Computed values

At the r2SCAN meta-GGA level, CaCu4In(100) [#216] (top layer Ca, then 2 Cu and, on the other side, top layer 2 Cu, then In) shows an averaged surface energy E_surf of 1.25 J m⁻² and an average of the principal surface stresses (mean of both faces, tension positive) of 1.7 N/m.
According to r2SCAN meta-GGA, Rh3IrGe4(001) [#6] (top layer Ge, then Rh and Ir and, on the other side, top layer Ge, then Rh, Rh, Ge, Ge and Ir) has an averaged surface energy E_surf of 1.68 J m⁻² and an average of the principal surface stresses (mean of both faces, tension positive) of -0.7 N/m.
According to r2SCAN meta-GGA, the (100) surface of B2 ScMg [Pm-3m] (ending in Mg over Sc and, on the other side, ending in Sc over Mg) has an averaged surface energy E_surf of 1.12 J m⁻² and an average of the principal surface stresses (mean of both faces, tension positive) of 1.5 N/m.
At the r2SCAN meta-GGA level, Zr3Ru4Sb(0001) [#166] (top layer Sb, then Ru and, on the other side, top layer Ru, then Zr) shows an averaged surface energy E_surf of 1.52 J m⁻² and an average of the principal surface stresses (mean of both faces, tension positive) of 1.2 N/m.
At the r2SCAN meta-GGA level, EuIrSi3(101) [#107] (top layer half a layer of Eu, then Si) shows an averaged surface energy E_surf of 1.43 J m⁻² and an average of the principal surface stresses (mean of both faces, tension positive) of 1.8 N/m.
At the r2SCAN meta-GGA level, NiSb3(110) [#204] (top layer Sb, then 2 Sb and, on the other side, top layer 2 Sb, then Ni2Sb2) shows an averaged surface energy E_surf of 0.56 J m⁻² and an average of the principal surface stresses (mean of both faces, tension positive) of 0.9 N/m.
According to r2SCAN meta-GGA, MgIr3Si7(10-11) [#167] (top layer IrSi, then Mg and, on the other side, top layer Si, then Si, IrSi and Si) has an averaged surface energy E_surf of 1.65 J m⁻² and an average of the principal surface stresses (mean of both faces, tension positive) of 1.3 N/m.